orthorhombic Hf$_2$TaAlC$_4$ (space group Pmmm) was studied in optPBE-vdW, where its unit cell volume (Z = 1) equals 94.13 Å³.

trigonal MgZnSe$_2$ (space group P3m1) was studied in DFT (PBEsol), where its conventional cell volume equals 97.12 Å³ and its number of formula units Z equals 1.

Within r2SCAN meta-GGA, trigonal Rb$_4$V$_2$O$_7$ (space group P$\bar{3}$m1) is found to have a cell volume V (Z = 1) of 254.5 Å³ and a volume per atom of 19.58 Å³.

Mn2PtPdNi4 (space group Pmmm) was studied in MACE-MPA-0 (machine-learned potential), where its volume of the conventional unit cell equals 102.4 Å³ and its number of atoms in the cell equals 8.